{"compound": "CsPbNbS4", "space_group": "P21/m", "method": "r2SCAN+rVV10", "volume per atom [A^3/atom]": 30.9}
{"compound": "LaGeBi2", "space_group": "P4/mmm", "method": "MS-PBEl", "volume per atom [A^3/atom]": 27.8}